r2SCAN gives Cs₂NaAsO₄ (#11) a heat capacity at 50 K and constant volume of 62.4 J/(mol K), a heat capacity at 100 K and constant volume of 104.8 J/(mol K), a heat capacity at 200 K and constant volume of 144.8 J/(mol K), a heat capacity at 298 K and constant volume of 164.0 J/(mol K), a heat capacity at 600 K and constant volume of 187.2 J/(mol K) and a heat capacity at 1000 K and constant volume of 195.2 J/(mol K).
r2SCAN gives SrPdTeO₆ (#149) a heat capacity at 50 K and constant volume of 27.0 J/(mol K), a heat capacity at 100 K and constant volume of 66.6 J/(mol K), a heat capacity at 200 K and constant volume of 127.8 J/(mol K), a heat capacity at 298 K and constant volume of 165.6 J/(mol K), a heat capacity at 600 K and constant volume of 206.1 J/(mol K) and a heat capacity at 1000 K and constant volume of 217.8 J/(mol K).
r2SCAN gives Ca₂InN (#63) a heat capacity at 50 K and constant volume of 26.0 J/(mol K), a heat capacity at 100 K and constant volume of 53.6 J/(mol K), a heat capacity at 200 K and constant volume of 80.4 J/(mol K), a heat capacity at 298 K and constant volume of 89.6 J/(mol K), a heat capacity at 600 K and constant volume of 97.2 J/(mol K) and a heat capacity at 1000 K and constant volume of 98.8 J/(mol K).
r2SCAN+rVV10 predicts that Cs3As2Cl9 (P-3m1) has a heat capacity at 50 K and constant volume of 165 J/(mol K), a heat capacity at 100 K and constant volume of 263 J/(mol K), a heat capacity at 200 K and constant volume of 321 J/(mol K), a heat capacity at 298 K and constant volume of 336 J/(mol K), a heat capacity at 600 K and constant volume of 346 J/(mol K) and a heat capacity at 1000 K and constant volume of 349 J/(mol K).